Computed values

Formula; Symmetry; System; measured; Theory; Result
WO3; R3c; -; WO3 (P21/c): density 7.16 g/cm³, cohesive energy 2439.8 kJ/mol (enthalpy of atomisation at 298.15 K); r²SCAN; "ρ 7.14 g/cm³; energy above the convex hull of competing phases 10 meV/atom; crystal binding energy relative to isolated atoms 6.43 eV per atom"
SrRuZnH6; F-43m; -; -; r²SCAN; "ρ 4.91 g/cm³; energy above the convex hull of competing phases 129 meV/atom; crystal binding energy relative to isolated atoms 2.88 eV per atom"
ScSCl; Pmmn; -; -; r²SCAN; "ρ 2.57 g/cm³; energy above the convex hull of competing phases -4 meV/atom; crystal binding energy relative to isolated atoms 5.07 eV per atom"
Mn2FeGe3; Cmmm; -; -; r²SCAN; "ρ 7.14 g/cm³; energy above the convex hull of competing phases 54 meV/atom; crystal binding energy relative to isolated atoms 3.87 eV per atom; electronic density of states at the Fermi level N(E_F) 0.38 per eV per atom"
cubic SrF2; -; biaxial ε_∥ = -1.2%, (001) plane; unstrained SrF2 (Fm-3m): density 4.24 g/cm³ (293 K); PBEsol; "ρ 4.415 g/cm³; ⟨d_NN⟩ 2.485 Å; d_min(Sr–first shell) 2.485 Å; distance from strontium to the furthest atom in its first coordination sphere 2.485 Å; lattice strain Δd/d_0 of the (001) planes 0.931 %"
NbCrGe; P-62m; -; -; r²SCAN; "ρ 7.75 g/cm³; crystal binding energy relative to isolated atoms 4.90 eV per atom; electronic density of states at the Fermi level N(E_F) 0.76 per eV per atom"
Na3AsTe3; R3m; -; -; r²SCAN; "ρ 3.68 g/cm³; energy above the convex hull of competing phases 50 meV/atom; crystal binding energy relative to isolated atoms 2.54 eV per atom"
Cs3AgP4O12; P1; -; -; r²SCAN; "ρ 3.78 g/cm³; energy above the convex hull of competing phases 13 meV/atom; crystal binding energy relative to isolated atoms 4.88 eV per atom"
BaCdTl; Pnma; -; -; r²SCAN; "ρ 7.59 g/cm³; energy above the convex hull of competing phases -13 meV/atom; crystal binding energy relative to isolated atoms 2.19 eV per atom; electronic density of states at the Fermi level N(E_F) 0.74 per eV per atom"
ilmenite-type CuVO3; R-3; -; -; r²SCAN; "ρ 5.47 g/cm³; energy above the convex hull of competing phases -7 meV/atom; crystal binding energy relative to isolated atoms 5.33 eV per atom"
CsCu2Se2; I4/mmm; -; -; PBE; "ρ 5.61 g/cm³; energy above the convex hull of competing phases -22 meV/atom; crystal binding energy relative to isolated atoms 3.14 eV per atom; electronic density of states at the Fermi level N(E_F) 0.57 per eV per atom"
VB3O6; P21/m; -; -; r²SCAN+U; "ρ 2.61 g/cm³; energy above the convex hull of competing phases 133 meV/atom"
TiTa4SiC4; P63mc; -; -; PBE; "ρ 11.62 g/cm³; energy above the convex hull of competing phases 33 meV/atom; crystal binding energy relative to isolated atoms 8.02 eV per atom; electronic density of states at the Fermi level N(E_F) 0.44 per eV per atom"
CsClF2; I4/mcm; -; -; r²SCAN; "ρ 3.68 g/cm³; crystal binding energy relative to isolated atoms 2.76 eV per atom"
thortveitite-type Y2Si2O7; -; -; density 4.02 g/cm³ (β, theoretical (X-ray) density); r²SCAN; "ρ 4.01 g/cm³; energy above the convex hull of competing phases -23 meV/atom; crystal binding energy relative to isolated atoms 6.91 eV per atom"
MnWN2; Pbcm; -; -; r²SCAN; "ρ 10.91 g/cm³; crystal binding energy relative to isolated atoms 5.82 eV per atom"
RbCdHfF7; Cmcm; -; -; r²SCAN; "ρ 5.28 g/cm³; energy above the convex hull of competing phases -4 meV/atom; crystal binding energy relative to isolated atoms 4.89 eV per atom"
BaI2; Pmn21; -; "BaI2 (Pnma): cohesive energy 244.8 kcal/mol (298 K); BaI2 (orthorhombic, Pnma): density 5.15 g/cm³ (298 K)"; r²SCAN+rVV10; "ρ 4.53 g/cm³; crystal binding energy relative to isolated atoms 3.76 eV per atom"
Si2CN2H2; Aea2; -; -; r²SCAN+D4; ρ 2.59 g/cm³
PtIn2Se4; C2/m; -; -; r²SCAN+rVV10; "ρ 6.76 g/cm³; energy above the convex hull of competing phases 92 meV/atom; crystal binding energy relative to isolated atoms 3.68 eV per atom"
rock-salt EuTe; Fm-3m; -; density 6.461 g/cm³; r²SCAN+rVV10; "ρ 6.74 g/cm³; crystal binding energy relative to isolated atoms 4.42 eV per atom"
SrSb; Pmmn; -; -; r²SCAN; "ρ 4.61 g/cm³; energy above the convex hull of competing phases -21 meV/atom; crystal binding energy relative to isolated atoms 3.34 eV per atom"
Ti8MoIr; P4/m; -; -; r²SCAN; "ρ 6.79 g/cm³; energy above the convex hull of competing phases 42 meV/atom; crystal binding energy relative to isolated atoms 5.27 eV per atom; electronic density of states at the Fermi level N(E_F) 1.40 per eV per atom"
YPt4Al4; P4/nmm; -; -; r²SCAN; "ρ 10.84 g/cm³; crystal binding energy relative to isolated atoms 5.71 eV per atom; electronic density of states at the Fermi level N(E_F) 0.421 per eV per atom"